First-principles data

We ran r²SCAN-L on LiSi2P3 in Imm2 and found that its cell volume V is 225.5 Å³ and its number of atoms in the cell is 12. We ran MS-B86bl on L12 Co₃Ti (remark: doubtful) and found that its cell volume V (Z = 1) is 46.22 Å³. We ran DFT (r2SCAN) on Al₃N₈W₄ in P6₃/mmc and found that its volume of the unit cell is 287.4 Å³ and its number of atoms in the cell is 30. We ran vdW-DF-C09 on LaPtZn2 in R3m and found that its cell volume (hexagonal axes, Z = 3) is 243.9 Å³ and its volume per atom is 20.33 Å³. When Al8C3Si3 in Cm is calculated with MACE-MPA-0 (machine-learned potential), the unit cell volume is 419.4 Å³ and the number of formula units Z is 2. When CaF2-type NiSi₂ is calculated with DFT (r2SCAN), the unit cell volume is 156.1 Å³ and the number of formula units Z is 4. We ran DFT (r2SCAN) on kumtyubeite (Ca₅F₂O₈Si₂) and found that its conventional cell volume is 479.7 Å³ and its number of atoms in the cell is 34. We ran DFT-PBEsol on As₃Ga₂In₄Sb₃ in Amm2 and found that its volume of the conventional unit cell is 574.5 Å³ and its number of formula units Z is 2.